{"formula": "SrZnSi", "sg": "C2/m", "xc": "r2SCAN", "conventional cell volume [Å³]": 263.9, "number of formula units Z": 4, "volume per atom [Å³]": 21.99}
{"formula": "WLaBaLiO₆", "sg": "P1", "xc": "HSE06", "conventional cell volume (Z = 1) [Å³]": 130.6}
{"formula": "B31 NiSi", "xc": "vdW-DF2", "conventional cell volume [Å³]": 105.9, "number of atoms in the cell": 8}
{"formula": "VN₂F₄", "sg": "P2/m", "xc": "r2SCAN+U+rVV10", "conventional cell volume (Z = 1) [Å³]": 104.0}
{"formula": "Pt₄Rh₃Ta₂", "sg": "C2/m", "xc": "r2SCAN", "conventional cell volume (Z = 2) [Å³]": 271.4, "volume per atom [Å³]": 15.08}
{"formula": "MnTe", "sg": "Cmc2₁", "xc": "r2SCAN", "conventional cell volume (Z = 4) [Å³]": 252.1, "volume per atom [Å³]": 31.51}
{"formula": "Pt₃PdFe", "sg": "Cm", "xc": "HSE06", "conventional cell volume (10 atoms) [Å³]": 148.0}
{"formula": "Cd₂Zn₂SSeTe₂", "sg": "Pmm2", "xc": "PET-OMat-S (machine-learned potential)", "conventional cell volume [Å³]": 229.4, "number of formula units Z": 1}
{"formula": "Si₂GeC", "sg": "P4̄m2", "xc": "PBEsol", "conventional cell volume [Å³]": 59.93, "number of formula units Z": 1}
{"formula": "CdO", "sg": "Fm-3m", "xc": "PET-OMAD-S (machine-learned potential)", "conventional cell volume (Z = 4) [Å³]": 103.7}
{"formula": "NiPtRuW", "sg": "Pmmm", "xc": "r2SCAN", "conventional cell volume [Å³]": 54.83, "number of atoms in the cell": 4}
{"formula": "B2 TiRh", "sg": "Pm-3m", "xc": "LAK", "conventional cell volume (2 atoms) [Å³]": 30.85}